First-principles data

r²SCAN+SOC gives Ti4C2SnPb (P2/m) an E_form of -0.7 eV per atom. RPA@r²SCAN gives Al2TaW (Cmmm, orthorhombic) an E_form of -0.1 eV per atom. r²SCAN+D3(BJ)-ATM predicts that Sb4O2S2TeSe (Cm, monoclinic) has an E_form of -0.7 eV per atom. MACE-MPA-0 (machine-learned potential) predicts that alpha-AuTi3 (Pm-3m, cubic) has an E_form of -0.2 eV per atom. HSE06 predicts that Cu2Ba (P6/mmm, hexagonal) has an E_form of 0.0 eV per atom. HSE06 gives PbS2 (Fd-3m) an E_form of 0.0 eV per atom. r²SCAN+rVV10 gives In2PmPrTe4 (P2/m, monoclinic) an E_form of -1.2 eV per atom. PBEsol gives Ba4N2FCl (R-3m, rhombohedral) an E_form of -1.6 eV per atom. r2SCAN gives Hf2VN4 (Pnma) an E_form of -1.5 eV per atom. r2SCAN predicts that Zn3Mn4GeN8 (R3m) has an E_form of -0.3 eV per atom. r2SCAN gives Pt9PdY2 (P4/mmm, tetragonal) an E_form of -0.7 eV per atom. HSE06 gives monoclinic samarium molybdate an E_form of -2.5 eV per atom. Experimentally, Sm2Mo3O12 (orthorhombic, Pba2) has a formation enthalpy of -4276 kJ/mol. HSE06 predicts that NiPdCo (P3m1, trigonal) (remark: doubtful: the cell isn't fully relaxed) has an E_form of -0.1 eV per atom. PBE gives chalcopyrite cadmium silicon phosphide an E_form of -0.2 eV per atom. Experiment gives CdSiP2 (I-42d) a formation enthalpy of -108.8 kJ/mol, or -0.2819 eV/atom. r2SCAN gives GaAlZnCoSc4 (R3m, rhombohedral) (superlattice, 1/1 stacking) (remark: doubtful: it includes the strain energy of another functional's geometry) an E_form of -0.5 eV per atom. r2SCAN predicts that Ga4Ta2Sc (I4/mmm, tetragonal) has an E_form of -0.4 eV per atom.